DFT results

1. Ni2MnPtO8 in P2/m, at 300 K: r2SCAN+U median group velocity of heat-carrying phonons along the direction of highest thermal conductivity 2.7 km/s, median τ_ph (heat carriers, highest-κ direction) 12 ps